{"formula": "Tl2PbCeSe4", "sg": "P2/m, monoclinic", "xc": "HSE06 hybrid DFT", "theoretical smallest direct band-gap energy E_g,dir [eV]": 0.87, "theoretical energy gap including spin-orbit interaction [eV]": 0.51, "theoretical minimum direct band gap with spin-orbit coupling [eV]": 0.72}
{"formula": "BiOS", "sg": "Cmce, orthorhombic", "xc": "r²SCAN+rVV10", "theoretical smallest direct band-gap energy E_g,dir [eV]": 0.94}
{"formula": "Ga2Al2SnO8", "sg": "C2/m", "xc": "HSE06 hybrid DFT", "theoretical smallest direct band-gap energy E_g,dir [eV]": 4.72}
{"formula": "Sr3YAlNb4SiO14", "sg": "P21, monoclinic", "xc": "r2SCAN meta-GGA", "theoretical smallest direct band-gap energy E_g,dir [eV]": 1.88}
{"formula": "CsErSe2", "sg": "R-3m, rhombohedral", "xc": "HSE06 hybrid DFT", "remark": "4f levels left out", "theoretical smallest direct band-gap energy E_g,dir [eV]": 3.37}
{"formula": "K3Ca2US6", "sg": "C2/m, monoclinic", "xc": "HSE06 hybrid DFT", "theoretical smallest direct band-gap energy E_g,dir [eV]": 3.02}
{"formula": "CaTe3O8", "sg": "C2/c, monoclinic", "xc": "GW (G₀W₀@r²SCAN)", "theoretical smallest direct band-gap energy E_g,dir [eV]": 4.37, "quasiparticle weight at the valence band maximum": 0.78, "Z_CBM": 0.81, "theoretical energy gap including spin-orbit interaction [eV]": 4.25, "theoretical minimum direct band gap with spin-orbit coupling [eV]": 4.33}
{"formula": "CsInP2O7", "sg": "P21/c, monoclinic", "xc": "r2SCAN meta-GGA", "theoretical smallest direct band-gap energy E_g,dir [eV]": 4.94}